First-principles data

DFT (PBEsol) run on SrHfO3 (Amm2, No. 38) (remark: doubtful) finished: unit cell volume = 137.0 Å³, number of atoms in the cell = 10